Simulation summary

compound & symmetry & case & theory & remark & cleavage energy Ecl [J m⁻²] \\
\hline
CuSnO2 & P4mm & sheet, 1 layer & rev-vdW-DF2 & doubtful & 0.3 \\
WSSe & P-3m1, #164 & sheet, 3 layers & r²SCAN+D3(BJ) & - & 0.5 \\
3R-MoS2 & - & sheet, 3 layers & PBE+D3(BJ) & - & 0.6 \\
3R-GaSe & - & sheet, 4 layers & PBE+D3(BJ) & - & 0.3 \\
BN & Fmm2, #42 & sheet, 2 layers & optB88-vdW & - & 0.5 \\
NbMoS4 & Cm, #8 & sheet, 1 layer & PBE+D3(BJ) & - & 0.6 \\
In4Se3S & Cm, #8 & sheet, 2 layers & PBE+D3(BJ) & - & 0.3 \\
1T-SnSSe & - & sheet, 3 layers & PET-MAD-S 1.6+D3(BJ) (machine-learned potential) & - & 0.3 \\
In2SeS & P63mc, #186 & sheet, 1 layer & rVV10 & - & 0.3 \\
rhombohedral SbI3 & - & sheet, 2 layers & r²SCAN+D3(BJ) & - & 0.2 \\
BiSbTe3 & R3m & sheet, 1 layer & PET-OMat-S+D3(BJ) (machine-learned potential) & - & 0.4 \\
TaNbWS6 & Cm, #8 & sheet, 1 layer & PBE+D3(BJ) & - & 0.6 \\
YCl & R-3m, #166 & sheet, 1 layer & r²SCAN+D3(BJ) & - & 0.2 \\
WMoTe4 & Cm & sheet, 3 layers & MACE-MPA-0+D3(BJ) (machine-learned potential) & - & 0.6 \\
PbC2O4 & P-1, #2 & sheet, 2 layers & rev-vdW-DF2 & - & 0.6 \\
BiInSe3 & P21/m & sheet, 2 layers & PET-OMat-S+D3(BJ) (machine-learned potential) & - & 0.4 \\